DFT results

compound & symmetry & theory & remark & result & expt. \\
\hline
monoclinic potassium lithium palladium oxide (KLiPdO2) & C2/m & r2SCAN & - & density 3.885 g/cm³; mean distance to the nearest neighbour 2.115 Å; lattice constant a 10.16 Å; lattice constant b 5.588 Å; lattice constant c 5.761 Å; β of the conventional cell 105.4 ° & - \\
SnSe3 & P1 & r2SCAN+rVV10 & - & density 5.33 g/cm³; energy above competing phases 17 meV/atom; cohesive energy 3.21 eV/atom & - \\
Mn$_{3}$Fe$_{2}$CoNi$_{3}$ & P4mm & r2SCAN & - & density 7.79 g/cm³; energy above competing phases 37 meV/atom; cohesive energy 4.40 eV/atom; states at Fermi level 0.52 per eV per atom & - \\
amorphous 38.9Ta$_{2}$O$_{5}$-61.1ZrO$_{2}$ (mol%) & - & r2SCAN+rVV10 & a learned potential made the glass & density 7.058 g/cm³; Young's modulus 113 GPa; mean coordination of the cations 6.17; mean bond length 2.052 Å; formation energy -3.29 eV/atom & - \\
amorphous Ge16Ga5Se79 & - & r2SCAN+rVV10 & a learned potential made the glass & density 4.212 g/cm³; Young's modulus 13.290 GPa; mean coordination 2.454; mean bond length 2.379 Å; formation energy -0.136 eV/atom & - \\
LaBi$_{5}$ & Cmmm & r2SCAN+rVV10 & - & density 10.5 g/cm³ & - \\
beta-CuSe & - & r2SCAN+rVV10 & - & density 6.12 g/cm³; energy above competing phases 19 meV/atom; cohesive energy 3.59 eV/atom; states at Fermi level 0.30 per eV per atom & CuSe (P63/mmc): cohesive energy 603 kJ/mol (heats of formation); CuSe (klockmannite, P63/mmc): density 6.12 g/cm³ (from lattice constants, X-ray) \\
Ca$_{4}$LaAsSe$_{4}$ & I4/m & r2SCAN+rVV10 & - & density 4.29 g/cm³; energy above competing phases 39 meV/atom; cohesive energy 4.89 eV/atom & - \\
C$_{8}$H$_{12}$CoN$_{2}$O$_{4}$S & Pmc2$_{1}$ & r2SCAN+rVV10 & - & density 1.95 g/cm³ & - \\
MnFeSbO$_{6}$ & Pmn2$_{1}$ & r2SCAN+U & - & density 5.76 g/cm³; energy above competing phases 32 meV/atom & - \\
PtCu$_{2}$P$_{2}$ & P$\bar{1}$ & r2SCAN+rVV10 & - & density 9.02 g/cm³; energy above competing phases 87 meV/atom; cohesive energy 4.69 eV/atom; states at Fermi level 0.16 per eV per atom & - \\
SrFe$_{4}$Ge$_{6}$ & I$\bar{4}$2m & r2SCAN & - & density 6.91 g/cm³ & - \\
cubic cesium titanium iodide & - & r2SCAN+rVV10 & - & density 4.79 g/cm³; energy above competing phases -61 meV/atom; cohesive energy 3.02 eV/atom & - \\
MgAl$_{2}$Se$_{4}$ & R$\bar{3}$m & r2SCAN+rVV10 & - & density 3.90 g/cm³; energy above competing phases 23 meV/atom; cohesive energy 4.00 eV/atom & - \\
amorphous Hf67Si27Zr6 oxide & - & r2SCAN+rVV10 & a learned potential made the glass & density 7.07 g/cm³ & - \\
TcAu$_{2}$Tl$_{5}$ & P2$_{1}$/m & r2SCAN & - & density 12.18 g/cm³; energy above competing phases 65 meV/atom; cohesive energy 2.92 eV/atom; states at Fermi level 0.47 per eV per atom & - \\